Crystal & Space group & Theory & Remark & Result \\
\hline
orthorhombic lithium thioindate & #33 & vdW-DF-cx & - & unit cell volume 363.7 Å³; number of atoms in the cell 16 \\
tetragonal LaCoCd$_{5}$ & #123 & r2SCAN & doubtful: the run may have ended in a false, metastable or unconverged electronic or spin state & unit cell volume 166.1 Å³; number of atoms in the cell 7 \\
hexagonal Fe$_{5}$Si$_{3}$C & #193 & PBEsol & - & unit cell volume 183.2 Å³; number of formula units Z 2 \\
monoclinic ZrWSn$_{2}$S$_{8}$ & #12 & HSE12s+SOC & - & unit cell volume (24 atoms) 557.1 Å³ \\
trigonal TaMoInC & #164 & SCAN & - & unit cell volume 119.3 Å³; number of formula units Z 2 \\
cubic BiAlH$_{6}$ & #225 & r2SCAN & - & unit cell volume 452.5 Å³; number of atoms in the cell 32 \\
rhombohedral AgTaAs$_{2}$ & #166 & PBEsol & - & unit cell volume (hexagonal axes, Z = 3) 217.0 Å³; volume per atom 18.08 Å³ \\
trigonal AgScP$_{2}$S$_{6}$ & #163 & HSE06+D3 & - & unit cell volume 404.0 Å³; number of atoms in the cell 20 \\
SiGe & Pmc21 & Tersoff (force field) & - & unit cell volume 255.3 Å³; number of formula units Z 6; volume per atom 21.27 Å³ \\
monoclinic aluminum monoselenide & #12 & rev-vdW-DF2 & - & unit cell volume 208.4 Å³; number of formula units Z 4 \\
tetragonal NaInS$_{2}$ & #122 & PBEsol & - & unit cell volume 418.0 Å³; number of formula units Z 4 \\
tetragonal CuBiOTe & #129 & r2SCAN & - & unit cell volume (8 atoms) 156.6 Å³; volume per atom 19.57 Å³ \\
tetragonal LaTeCl & #129 & HSE06+D3 & - & unit cell volume 162.6 Å³; number of formula units Z 2 \\
orthorhombic LaAuInGa$_{2}$ & #44 & PBEsol & - & unit cell volume 215.8 Å³; number of atoms in the cell 10; volume per atom 21.58 Å³ \\
orthorhombic PdNiGeSi & #25 & optB86b-vdW & - & unit cell volume (4 atoms) 55.57 Å³ \\
monoclinic ZrIr$_{2}$Co & #12 & r2SCAN & - & unit cell volume (8 atoms) 116.9 Å³; volume per atom 14.61 Å³ \\